When n-type conduction in Sr3GaP3 (space group Cmce) is calculated with r²SCAN + spin-orbit coupling (remark: The undoped crystal's own electrons and holes change the coefficient by 10 μV/K or more up to 10¹⁸ per cm³ at 900 K, and the second set's often at heavier doping and lower temperature too. Those values hang on the gap, and on giving electrons and holes the same relaxation time. r2SCAN usually makes a gap too narrow. HSE06 gives these bands a gap of 1.37 eV), the absolute Seebeck coefficient S(T = 600 K) at doping level N = 1e+18 cm⁻³ is -512 μV/K, the absolute Seebeck coefficient S(T = 600 K) at doping level N = 1e+19 cm⁻³ is -317 μV/K, the absolute Seebeck coefficient S(T = 600 K) at doping level N = 1e+20 cm⁻³ is -145 μV/K and the absolute Seebeck coefficient S(T = 600 K) at doping level N = 1e+21 cm⁻³ is -57 μV/K.